SnRhS (space group P2_1/c) was studied in r2SCAN + spin-orbit coupling (remark: The undoped crystal's own electrons and holes change the coefficient by 10 μV/K or more up to 10¹⁸ per cm³ at 300 K, up to 10¹⁹ at 600 K and up to 10²⁰ at 900 K, and the second set's often at heavier doping and lower temperature too. Those values hang on the gap, and on giving electrons and holes the same relaxation time. r2SCAN usually makes a gap too narrow. HSE06 gives these bands a gap of 0.53 eV), where its σ_3/τ (undoped, 300 K) equals 0.025 ×10¹⁸ per Ω m s, its σ_3/τ (undoped, 600 K) equals 0.87 ×10¹⁸ per Ω m s and its σ_3/τ (undoped, 900 K) equals 3.5 ×10¹⁸ per Ω m s.
Within HSE06 + spin-orbit coupling, Ba3Sr3As4P2 (space group P-62m) is found to have an intrinsic a-axis conductivity per unit relaxation time (σ_a/τ) at T = 600 K of 0.00037 ×10¹⁸ per Ω m s, an intrinsic a-axis conductivity per unit relaxation time (σ_a/τ) at T = 900 K of 0.011 ×10¹⁸ per Ω m s, an undoped electrical conductivity over relaxation time along the c axis at 600 K of 0.0022 ×10¹⁸ per Ω m s and an undoped electrical conductivity over relaxation time along the c axis at 900 K of 0.077 ×10¹⁸ per Ω m s.
SnIn2MgAs4 (space group I-42m) was studied in r2SCAN + spin-orbit coupling (remark: The undoped crystal's own electrons and holes change the coefficient by 10 μV/K or more up to 10¹⁸ per cm³ at 600 K and up to 10¹⁹ at 900 K, and the second set's often at heavier doping and lower temperature too. Those values hang on the gap, and on giving electrons and holes the same relaxation time. r2SCAN usually makes a gap too narrow. HSE06 gives these bands a gap of 0.85 eV), where its ratio of electrical conductivity to relaxation time at 300 K without doping equals 2e-05 ×10¹⁸ per Ω m s, its ratio of electrical conductivity to relaxation time at 600 K without doping equals 0.014 ×10¹⁸ per Ω m s and its ratio of electrical conductivity to relaxation time at 900 K without doping equals 0.16 ×10¹⁸ per Ω m s.
Within r2SCAN + spin-orbit coupling, Rh3InSnSe2 (space group R-3m) (remark: The undoped crystal's own electrons and holes change the coefficient by 10 μV/K or more up to 10²⁰ per cm³ at 300 K, up to 10²¹ at 600 K and up to 10²¹ at 900 K, and the second set's often at heavier doping and lower temperature too. Those values, of which some even have their sign reversed, hang on the overlap, and on giving electrons and holes the same relaxation time. r2SCAN can close a real gap. HSE06 gives these bands no gap) is found to have a ratio of electrical conductivity to relaxation time at 300 K without doping of 59 ×10¹⁸ per Ω m s, a ratio of electrical conductivity to relaxation time at 600 K without doping of 64 ×10¹⁸ per Ω m s and a ratio of electrical conductivity to relaxation time at 900 K without doping of 72 ×10¹⁸ per Ω m s.
Within r2SCAN + spin-orbit coupling, Mg2Cd3Se5 (space group I-4m2) is found to have a ratio of electrical conductivity to relaxation time at 900 K without doping of 0.00011 ×10¹⁸ per Ω m s.
ZnCd2Te2Se (space group Cmc2_1) was studied in r2SCAN + spin-orbit coupling, where its ratio of electrical conductivity to relaxation time at 600 K without doping equals 3.5e-05 ×10¹⁸ per Ω m s and its ratio of electrical conductivity to relaxation time at 900 K without doping equals 0.0030 ×10¹⁸ per Ω m s.
Within r2SCAN + spin-orbit coupling, Ag3PO4 (space group C2/c) (remark: The undoped crystal's own electrons and holes change the coefficient by 10 μV/K or more up to 10¹⁸ per cm³ at 600 K and up to 10¹⁹ at 900 K, and the second set's often at heavier doping and lower temperature too. Those values, of which some even have their sign reversed, hang on the gap, and on giving electrons and holes the same relaxation time. r2SCAN usually makes a gap too narrow. HSE06 gives these bands a gap of 1.76 eV) is found to have an intrinsic σ/τ along the most conductive axis at 600 K of 0.0067 ×10¹⁸ per Ω m s, an intrinsic σ/τ along the most conductive axis at 900 K of 0.14 ×10¹⁸ per Ω m s, a second-largest eigenvalue of the σ/τ tensor at zero doping and 600 K of 0.0043 ×10¹⁸ per Ω m s, a second-largest eigenvalue of the σ/τ tensor at zero doping and 900 K of 0.090 ×10¹⁸ per Ω m s, a σ_3/τ (undoped, 600 K) of 0.0030 ×10¹⁸ per Ω m s and a σ_3/τ (undoped, 900 K) of 0.063 ×10¹⁸ per Ω m s.
IrSi3P3 (space group P21) was studied in r2SCAN + spin-orbit coupling, where its ratio of electrical conductivity to relaxation time at 900 K without doping equals 0.00065 ×10¹⁸ per Ω m s.
AuCuTeSe3 (space group P2_1/m) was studied in r2SCAN + spin-orbit coupling (remark: The undoped crystal's own electrons and holes change the coefficient by 10 μV/K or more up to 10¹⁹ per cm³ at 300 K, up to 10²⁰ at 600 K and up to 10²⁰ at 900 K, and the second set's often at heavier doping and lower temperature too. Those values, of which some even have their sign reversed, hang on the gap, and on giving electrons and holes the same relaxation time. r2SCAN usually makes a gap too narrow. HSE06 gives these bands a gap of 0.37 eV), where its ratio of electrical conductivity to relaxation time at 300 K without doping equals 0.61 ×10¹⁸ per Ω m s, its ratio of electrical conductivity to relaxation time at 600 K without doping equals 2.4 ×10¹⁸ per Ω m s and its ratio of electrical conductivity to relaxation time at 900 K without doping equals 4.8 ×10¹⁸ per Ω m s.
SmTlSe2 (space group R-3m) was studied in r2SCAN + spin-orbit coupling, where its intrinsic a-axis conductivity per unit relaxation time (σ_a/τ) at T = 900 K equals 0.0021 ×10¹⁸ per Ω m s and its undoped electrical conductivity over relaxation time along the c axis at 900 K equals 0.0024 ×10¹⁸ per Ω m s.
GaAgTe2 (space group I-42d) was studied in r2SCAN + spin-orbit coupling (remark: The undoped crystal's own electrons and holes change the coefficient by 10 μV/K or more up to 10¹⁸ per cm³ at 900 K, and the second set's often at heavier doping and lower temperature too. Those values hang on the gap, and on giving electrons and holes the same relaxation time. r2SCAN usually makes a gap too narrow. HSE06 gives these bands a gap of 1.05 eV), where its intrinsic a-axis conductivity per unit relaxation time (σ_a/τ) at T = 600 K equals 0.0050 ×10¹⁸ per Ω m s, its intrinsic a-axis conductivity per unit relaxation time (σ_a/τ) at T = 900 K equals 0.072 ×10¹⁸ per Ω m s, its undoped electrical conductivity over relaxation time along the c axis at 600 K equals 0.0059 ×10¹⁸ per Ω m s and its undoped electrical conductivity over relaxation time along the c axis at 900 K equals 0.080 ×10¹⁸ per Ω m s.
Nb2PdS5 (space group C2/m) was studied in r2SCAN + spin-orbit coupling (remark: The undoped crystal's own electrons and holes change the coefficient by 10 μV/K or more up to 10²¹ per cm³ at 300 K, up to 10²¹ at 600 K and up to 10²¹ at 900 K, and the second set's often at heavier doping and lower temperature too. Those values, of which some even have their sign reversed, hang on the overlap, and on giving electrons and holes the same relaxation time. r2SCAN can close a real gap. HSE06 gives these bands no gap), where its intrinsic σ/τ along the most conductive axis at 300 K equals 30 ×10¹⁸ per Ω m s, its intrinsic σ/τ along the most conductive axis at 600 K equals 34 ×10¹⁸ per Ω m s, its intrinsic σ/τ along the most conductive axis at 900 K equals 37 ×10¹⁸ per Ω m s, its second-largest eigenvalue of the σ/τ tensor at zero doping and 300 K equals 27 ×10¹⁸ per Ω m s, its second-largest eigenvalue of the σ/τ tensor at zero doping and 600 K equals 31 ×10¹⁸ per Ω m s and its second-largest eigenvalue of the σ/τ tensor at zero doping and 900 K equals 36 ×10¹⁸ per Ω m s.
AlRb6Sb3 (space group P2_1/m) was studied in HSE06 + spin-orbit coupling, where its intrinsic σ/τ along the most conductive axis at 600 K equals 0.0010 ×10¹⁸ per Ω m s, its intrinsic σ/τ along the most conductive axis at 900 K equals 0.033 ×10¹⁸ per Ω m s, its second-largest eigenvalue of the σ/τ tensor at zero doping and 600 K equals 0.00098 ×10¹⁸ per Ω m s, its second-largest eigenvalue of the σ/τ tensor at zero doping and 900 K equals 0.030 ×10¹⁸ per Ω m s, its σ_3/τ (undoped, 600 K) equals 0.00051 ×10¹⁸ per Ω m s and its σ_3/τ (undoped, 900 K) equals 0.015 ×10¹⁸ per Ω m s.
Mg3Si9B36C (space group R3m) was studied in HSE06 + spin-orbit coupling, where its intrinsic a-axis conductivity per unit relaxation time (σ_a/τ) at T = 900 K equals 0.00044 ×10¹⁸ per Ω m s and its undoped electrical conductivity over relaxation time along the c axis at 900 K equals 0.00064 ×10¹⁸ per Ω m s.
BaP10 (space group Cmc2_1) was studied in r2SCAN + spin-orbit coupling, where its ratio of electrical conductivity to relaxation time at 900 K without doping equals 0.0015 ×10¹⁸ per Ω m s.
CuAu-ordered InCuTe2 (space group P-4m2) was studied in HSE06 + spin-orbit coupling, where its ratio of electrical conductivity to relaxation time at 300 K without doping equals 4.4e-06 ×10¹⁸ per Ω m s, its ratio of electrical conductivity to relaxation time at 600 K without doping equals 0.0075 ×10¹⁸ per Ω m s and its ratio of electrical conductivity to relaxation time at 900 K without doping equals 0.12 ×10¹⁸ per Ω m s.
ZnSr2As2 (space group Cmc2_1) was studied in r2SCAN + spin-orbit coupling (remark: The undoped crystal's own electrons and holes change the coefficient by 10 μV/K or more up to 10¹⁸ per cm³ at 900 K, and the second set's often at heavier doping and lower temperature too. Those values hang on the gap, and on giving electrons and holes the same relaxation time. r2SCAN usually makes a gap too narrow. HSE06 gives these bands a gap of 1.12 eV), where its ratio of electrical conductivity to relaxation time at 600 K without doping equals 0.00064 ×10¹⁸ per Ω m s and its ratio of electrical conductivity to relaxation time at 900 K without doping equals 0.019 ×10¹⁸ per Ω m s.
Within HSE06 + spin-orbit coupling, LiAs (space group P2_1/c) is found to have a ratio of electrical conductivity to relaxation time at 600 K without doping of 0.00060 ×10¹⁸ per Ω m s and a ratio of electrical conductivity to relaxation time at 900 K without doping of 0.025 ×10¹⁸ per Ω m s.
Within HSE06 + spin-orbit coupling, AlGeTe3 (space group P-31m) is found to have a ratio of electrical conductivity to relaxation time at 900 K without doping of 0.0018 ×10¹⁸ per Ω m s.
Within r2SCAN + spin-orbit coupling, BiSiTe3 (space group P-31m) (remark: The undoped crystal's own electrons and holes change the coefficient by 10 μV/K or more up to 10¹⁹ per cm³ at 600 K and up to 10¹⁹ at 900 K, and the second set's often at heavier doping and lower temperature too. Those values, of which some even have their sign reversed, hang on the gap, and on giving electrons and holes the same relaxation time. r2SCAN usually makes a gap too narrow. HSE06 gives these bands a gap of 0.34 eV) is found to have a ratio of electrical conductivity to relaxation time at 300 K without doping of 0.0058 ×10¹⁸ per Ω m s, a ratio of electrical conductivity to relaxation time at 600 K without doping of 0.20 ×10¹⁸ per Ω m s and a ratio of electrical conductivity to relaxation time at 900 K without doping of 0.85 ×10¹⁸ per Ω m s.
Within r2SCAN + spin-orbit coupling, CoSbS (space group Pbca) (remark: The undoped crystal's own electrons and holes change the coefficient by 10 μV/K or more up to 10¹⁹ per cm³ at 600 K and up to 10²⁰ at 900 K, and the second set's often at heavier doping and lower temperature too. Those values, of which some even have their sign reversed, hang on the gap, and on giving electrons and holes the same relaxation time. r2SCAN usually makes a gap too narrow. HSE06 gives these bands a gap of 1.32 eV) is found to have a ratio of electrical conductivity to relaxation time at 300 K without doping of 1.8e-05 ×10¹⁸ per Ω m s, a ratio of electrical conductivity to relaxation time at 600 K without doping of 0.025 ×10¹⁸ per Ω m s and a ratio of electrical conductivity to relaxation time at 900 K without doping of 0.35 ×10¹⁸ per Ω m s.
Ba3Sb2O (space group Pbam) was studied in r2SCAN + spin-orbit coupling (remark: The undoped crystal's own electrons and holes change the coefficient by 10 μV/K or more up to 10¹⁸ per cm³ at 600 K and up to 10¹⁹ at 900 K, and the second set's often at heavier doping and lower temperature too. Those values, of which some even have their sign reversed, hang on the gap, and on giving electrons and holes the same relaxation time. r2SCAN usually makes a gap too narrow. HSE06 gives these bands a gap of 0.90 eV), where its intrinsic a-axis conductivity per unit relaxation time (σ_a/τ) at T = 300 K equals 8.9e-06 ×10¹⁸ per Ω m s, its intrinsic a-axis conductivity per unit relaxation time (σ_a/τ) at T = 600 K equals 0.011 ×10¹⁸ per Ω m s, its intrinsic a-axis conductivity per unit relaxation time (σ_a/τ) at T = 900 K equals 0.15 ×10¹⁸ per Ω m s, its σ_bb/τ at zero doping and T = 300 K equals 2.1e-05 ×10¹⁸ per Ω m s, its σ_bb/τ at zero doping and T = 600 K equals 0.025 ×10¹⁸ per Ω m s and its σ_bb/τ at zero doping and T = 900 K equals 0.29 ×10¹⁸ per Ω m s.
CsAu3S2 (space group P-3m1) was studied in r2SCAN + spin-orbit coupling, where its ratio of electrical conductivity to relaxation time at 900 K without doping equals 4.3e-05 ×10¹⁸ per Ω m s.
AgGeSiP3 (space group Cm) was studied in HSE06 + spin-orbit coupling, where its σ_3/τ (undoped, 300 K) equals 0.0014 ×10¹⁸ per Ω m s, its σ_3/τ (undoped, 600 K) equals 0.081 ×10¹⁸ per Ω m s and its σ_3/τ (undoped, 900 K) equals 0.44 ×10¹⁸ per Ω m s.